Computed values

DFT-r2SCAN run on BaF₆GaIn in P3m1, No. 156 finished: upper limit of the energy barrier to polarisation reversal = 279 meV/atom, upper bound on the polar well depth = 84.4 meV/atom, upper bound on the theoretical polarization switching field = 88.5 MV/cm, nonpolar reference energy per atom above the polar state = 279 meV/atom
DFT-r2SCAN run on wurtzite-stannite Cu₂MnS₄Si finished: upper limit of the energy barrier to polarisation reversal = 217 meV/atom, upper bound on the polar well depth = 217 meV/atom, upper bound on the theoretical polarization switching field = 57.0 MV/cm, nonpolar reference energy per atom above the polar state = 217 meV/atom